Calculated properties

orthorhombic Br₄FeTl (Pnna) was studied in r2SCAN+U+rVV10 shifted to the HSE06 gap, where its refractive index for 589 nm light polarised parallel to the a-axis equals 2.30, its index of refraction for b-polarized light (589 nm) equals 2.21 and its index of refraction along c at a wavelength of 589 nm equals 2.20.
Within r2SCAN+rVV10, triclinic C₁₀H₁₄Cl₂MnN₂O₂ (P-1) is found to have a modulus of elasticity in shear of 8.3 GPa, a Young's modulus E of 21.6 GPa, a Poisson's coefficient ν of 0.31, a ρ of 1.72 g/cm³, a bulk modulus (K) of 18.7 GPa and a universal elastic anisotropy (AU) of 1.3.